Simulation summary

r2SCAN predicts that ScGaS₃ [No. 169] has a magnetic moment of 0.00 μB per atom. r2SCAN predicts that Na₂Cr₂TaSe₆ [No. 12] has a magnetic moment of 0.64 μB per atom. r2SCAN predicts that Ca₂Ni₄RhSb₃ [No. 115] has a magnetic moment of 0.00 μB per atom. r²SCAN+rVV10 gives K3Pa3PuTe8 [R-3m] a magnetic moment of 0.00 μB per atom. HSE06 gives Hg₂W₉O₂₇ [No. 8] a magnetic moment of 0.00 μB per atom. r2SCAN predicts that ScAlTiO₅ [No. 8] has a magnetic moment of 0.00 μB per atom. r2SCAN predicts that UIrGe [Pnma] has a magnetic moment of 0.00 μB per atom. optB88-vdW predicts that CePt₂ [No. 227] (remark: in its own antiferromagnetic order) has a magnetic moment of 0.00 μB per atom.